crystal & space group & case & theory & remark & result \\
\hline
AlB$_2$CoCr & Amm2 & - & r2SCAN & - & Cr 3d PDOS at E$_F$ (states/eV/Cr atom) 0.49; Co 3d PDOS at E$_F$ (states/eV/Co atom) 0.43; Al 3p PDOS at E$_F$ (states/eV/Al atom) 0.063; B 2p PDOS at E$_F$ (states/eV/B atom) 0.069 \\
Ra3Tc2O9 & R-3m & - & HSE06 & - & calculated band gap 0.78 eV \\
lithium orthoantimonate & P2/c & - & r2SCAN & - & energy above the convex hull 0.0 meV/atom; cohesion energy 4.35 eV atom⁻¹; ρ 4.55 g/cm^3; formation enthalpy with spin-orbit coupling -2.017 eV atom⁻¹ \\
BHf$_2$Te & R$\bar{3}$m & - & r2SCAN & - & average Bader volume of Hf 14.1 Å³; average Bader volume of B 17.7 Å³; average Bader volume of Te 29.8 Å³ \\
CaY$_4$Zn$_5$ & P4/mmm & - & r2SCAN & metallic, and in good metals electrons carry most of the heat & Pugh's ductility index (B/G) 1.61; longitudinal acoustic velocity 4.51 km s⁻¹; shear sound velocity 2.63 km s⁻¹; Debye sound velocity v$_D$ 2.91 km s⁻¹; θ$_D$ 305 K; κ$_{ph}$,min 0.67 W/(m·K) \\
cesium lead iodide dibromide & Cmc2$_1$ & - & PBEsol & - & formation energy per atom -1.34 eV atom⁻¹ \\
CsO$_5$PuSr$_2$ & Immm & - & r2SCAN & - & hole effective mass along the a axis 1.6 m0; hole effective mass along the c axis 8.2 m0; m$_h$* along b 26 m0 \\
Fe$_6$GeIr & R$\bar{3}$m & 193Ir Mössbauer parameters & r2SCAN & - & chemical isomer shift of Ir relative to iridium metal 0.88 mm/s \\
CdZnHg2STe3 & Amm2 & -1.6% biaxial strain in the (001) plane & Stillinger-Weber (force field) & - & E(ε) − E(0) 2.943 meV/atom; average in-plane normal stress (+ tensile, − compressive) -0.980 GPa \\
C$_3$Cr$_2$Nb$_2$ & C2/m & - & r2SCAN & - & C46 -22.7 GPa \\
(11$\bar{2}$0) LiNbO3-type zinc metastannate surface & R3c & O-terminated, with O and O beneath & r2SCAN & - & calculated surface gap 1.43 eV \\
As$_2$BaO$_6$ & C2/c & - & r2SCAN shifted to the HSE06 gap & - & direct absorption onset at α = 1 μm⁻¹ 5.41 eV; calculated E$_{onset}$ − E$_g$ 0.41 eV; direct absorption onset at α = 10 μm⁻¹ 6.25 eV; direct-transition absorption coefficient α(589 nm) 0.00 per μm; theoretical maximum power conversion efficiency of a 0.5 μm thick solar cell from direct absorption 0.0 % \\
Ru$_4$Sn$_3$Zr & I4/mmm & - & r2SCAN & - & zirconium electric field gradient (V$_{zz}$) -0.35 ×10²¹ V/m²; Zr-site field-gradient asymmetry parameter 0.00; Zr quadrupolar coupling magnitude 1.51 MHz; highest pure quadrupole resonance frequency of zirconium 0.452 MHz; ruthenium electric field gradient (V$_{zz}$) 0.91 ×10²¹ V/m²; Ru-site field-gradient asymmetry parameter 0.46 \\
Ba$_3$CaSe$_4$ & P4/mmm & - & HSE06 & - & calculated band gap 2.71 eV \\
MgZnS2 & R3m & holes & HSE06 + SOC & - & thermoelectric power at 900 K and a carrier density of 1e+18 cm⁻³ 771 uV/K; thermoelectric power at 900 K and a carrier density of 1e+19 cm⁻³ 573 uV/K; thermoelectric power at 900 K and a carrier density of 1e+20 cm⁻³ 376 uV/K; thermoelectric power at 900 K and a carrier density of 1e+21 cm⁻³ 191 uV/K \\
C$_{11}$H$_9$FN$_2$O$_5$ & P$\bar{1}$ & - & r2SCAN+rVV10 & - & fluorine electric field gradient (V$_{zz}$) 29.0 ×10²¹ V/m²; F-site field-gradient asymmetry parameter 0.10 \\
GePdSc & Pnma & - & r2SCAN & - & average imaginary part of the interband relative permittivity (800–2500 nm) 24 \\
AlAsCdSe & R3m & hole carriers & r2SCAN + SOC & - & thermoelectric power at 900 K and a carrier density of 1e+18 cm⁻³ 659 uV/K; thermoelectric power at 900 K and a carrier density of 1e+19 cm⁻³ 462 uV/K; thermoelectric power at 900 K and a carrier density of 1e+20 cm⁻³ 276 uV/K; thermoelectric power at 900 K and a carrier density of 1e+21 cm⁻³ 128 uV/K \\
Ga$_2$In$_6$Sn & C2/m & - & r2SCAN & - & formation energy per atom 0.08 eV atom⁻¹ \\
C$_4$NiY$_2$ & Ibam & - & r2SCAN & - & unscreened Drude plasma energy 2.67 eV; lowest unscreened intraband plasma energy over electric-field directions 1.94 eV; lowest plasmon excitation energy 14.49 eV; opaque-surface solar absorptance α$_{sol}$ 55 %; luminous transmittance of a 10 nm thick film 36 %; spectral width of the indefinite-permittivity range 0.00 eV \\
Au$_2$NiPd & P4/mmm & - & r2SCAN & - & Ni-site μ$_{spin}$ magnitude (incl. SOC) 0.77 μB \\
(100) Cd$_2$SSe$_2$Zn surface & Cmc2$_1$ & CdSe-terminated, with ZnS beneath, from the bulk band edges & r2SCAN+rVV10 & - & surface EA 4.56 eV \\
As$_2$BiI$_3$Sr$_6$ & C2/m & - & r2SCAN+rVV10 & - & bismuth electric field gradient (V$_{zz}$) 12.4 ×10²¹ V/m²; Bi-site field-gradient asymmetry parameter 0.01; Bi quadrupolar coupling magnitude 127 MHz; highest pure quadrupole resonance frequency of bismuth 21.1 MHz; arsenic electric field gradient (V$_{zz}$) 3.77 ×10²¹ V/m²; As-site field-gradient asymmetry parameter 0.01 \\
Co$_6$SiV & P4/mmm & - & r2SCAN & - & mean atomic spin moment of vanadium including its induced spin density 1.45 μB \\